Calculated properties

ordered Sn₀.₅Si₀.₅CO₄ (Imm2) by DFT (PBEsol) → transverse speed of sound in a polycrystal 3.152 km/s, elastic Debye temperature 466.6 K
ordered AlP₀.₇₅As₀.₂₅ (R3m) by DFT (PBE) → transverse speed of sound in a polycrystal 4.173 km/s, elastic Debye temperature 495.8 K
wurtzite indium(III) antimonide, started as Cmc21 by DFT (PBEsol) → transverse speed of sound in a polycrystal 1.881 km/s, elastic Debye temperature 191.8 K [measured: InSb (F-43m): transverse speed of sound 1.91 km/s (293 K); InSb (zincblende, F-43m): Debye temperature 203 K (300 K)]
B₂AsN (P4̄m2) by DFT (PBEsol) → transverse speed of sound in a polycrystal 6.012 km/s, elastic Debye temperature 931.5 K
Cd6Te3SSe2 (Cm) by SevenNet-l3i5 (machine-learned potential) → transverse speed of sound in a polycrystal 1.533 km/s, elastic Debye temperature 161.1 K
Hf₂MgB₆ (R3̄m) by PET-OMAD-S (machine-learned potential) → transverse speed of sound in a polycrystal 4.693 km/s, elastic Debye temperature 720.5 K
zinc-blende ZnS (F4̄3m), -1.2% biaxial strain in the (001) plane by DFT (PBEsol) → transverse speed of sound in a polycrystal 2.838 km/s, elastic Debye temperature 354.8 K [measured: unstrained ZnS (cubic, F-43m): Debye temperature 315 K (300 K); unstrained ZnS (sphalerite, F-43m): transverse speed of sound 2.56 km/s (mean value for mineral)]
InAl₂P₂As (I4̄m2) by DFT (PBEsol) → transverse speed of sound in a polycrystal 3.232 km/s, elastic Debye temperature 378.1 K
BGaP2 (R3m) by DFT (PBEsol) → transverse speed of sound in a polycrystal 4.605 km/s, elastic Debye temperature 606.2 K
In4GaP2Sb3 (Cm) by PET-OMAD-S (machine-learned potential) → transverse speed of sound in a polycrystal 2.050 km/s, elastic Debye temperature 221.1 K
SrCd₃O₄ (Pm3̄m) by PET-OMAD-S (machine-learned potential) → transverse speed of sound in a polycrystal 2.769 km/s, elastic Debye temperature 383.4 K
zinc germanium nitride (R3̄m), +0.5% biaxial strain in the (0001) plane by DFT (PBEsol) → transverse speed of sound in a polycrystal 3.683 km/s, elastic Debye temperature 576.9 K